Computed values

Formula & Space group & Method & Static dielectric constant ε$_0$ \\
\hline
O$_6$Rb$_4$SSe & P3m1 & DFT-PBEsol & 9.2 \\